Simulation summary

[r²SCAN+rVV10] hexagonal Na2CuAuTe2 [#187]: copper 3d density of states at the Fermi energy per eV per copper atom = 0.001, gold 5d density of states at the Fermi energy per eV per gold atom = 0.015, tellurium 5s density of states at the Fermi energy per eV per tellurium atom = 0.00, tellurium 5p density of states at the Fermi energy per eV per tellurium atom = 0.020